DFT results

Ge1 Nb2 Si5 V1 in I4mm was studied in PBE, where its unit cell volume equals 260.9 Å³, its number of atoms in the cell equals 18 and its volume per atom equals 14.49 Å³.

Within r2SCAN, Cr1 Ni1 P1 in Pnma is found to have a unit cell volume (Z = 4) of 142.1 Å³.